Calculated properties

## Sb2AgTe4 (P3m1, #156)
r²SCAN+rVV10 results
unit cell volume: 220.8 Å³
number of atoms in the cell: 7

## Ti2FeCo (P4/mmm, #123)
SevenNet-l3i5 (machine-learned potential) results
cell volume: 51.90 Å³
number of formula units Z: 1
volume per atom: 12.97 Å³

## Hf3Co (Cmcm, #63)
HSE12s results
unit cell volume (Z = 4): 313.4 Å³
volume per atom: 19.59 Å³

## Fe5ZnAl9 (I4, #79)
r2SCAN results
volume of the unit cell (30 atoms): 381.3 Å³